Au1 Ba3 Zn3 [C2/m, no. 12] was studied in r2SCAN meta-GGA, where its average volume of barium atoms by Bader partitioning equals 32.5 Å3, its average volume of gold atoms by Bader partitioning equals 31.6 Å3 and its average volume of zinc atoms by Bader partitioning equals 30.4 Å3.
Within r²SCAN+U, PbCd2Ni6Te3O18 [P63/m] is found to have an average volume of lead atoms by Bader partitioning of 22.0 Å3, an average volume of cadmium atoms by Bader partitioning of 12.8 Å3, an average volume of nickel atoms by Bader partitioning of 8.8 Å3, an average volume of tellurium atoms by Bader partitioning of 8.8 Å3 and an average volume of oxygen atoms by Bader partitioning of 11.9 Å3.
cubic perovskite TlMnCl3 was studied in r²SCAN+U+rVV10, where its average volume of thallium atoms by Bader partitioning equals 30.9 Å3, its average volume of manganese atoms by Bader partitioning equals 10.7 Å3 and its average volume of chlorine atoms by Bader partitioning equals 27.5 Å3.
SmZnTl [P63/mmc] was studied in r2SCAN meta-GGA, where its average volume of samarium atoms by Bader partitioning equals 20.8 Å3, its average volume of zinc atoms by Bader partitioning equals 19.7 Å3 and its average volume of thallium atoms by Bader partitioning equals 31.1 Å3.
Ag1 Hf2 Sc2 [I4/mmm, no. 139] was studied in r2SCAN meta-GGA, where its average volume of scandium atoms by Bader partitioning equals 13.6 Å3, its average volume of hafnium atoms by Bader partitioning equals 27.1 Å3 and its average volume of silver atoms by Bader partitioning equals 27.2 Å3.
Within r2SCAN meta-GGA, Ni5 Sb1 Sc12 [Immm, no. 71] is found to have an average volume of scandium atoms by Bader partitioning of 15.1 Å3, an average volume of nickel atoms by Bader partitioning of 26.5 Å3 and an average volume of antimony atoms by Bader partitioning of 40.9 Å3.
Ba5 Br6 Ge1 O4 [C2/c, no. 15] was studied in r²SCAN+rVV10, where its average volume of barium atoms by Bader partitioning equals 26.2 Å3, its average volume of germanium atoms by Bader partitioning equals 8.3 Å3, its average volume of oxygen atoms by Bader partitioning equals 17.1 Å3 and its average volume of bromine atoms by Bader partitioning equals 37.9 Å3.
Within r2SCAN meta-GGA, MAX-phase Ta2GaC is found to have an average volume of tantalum atoms by Bader partitioning of 13.7 Å3, an average volume of gallium atoms by Bader partitioning of 18.3 Å3 and an average volume of carbon atoms by Bader partitioning of 10.9 Å3.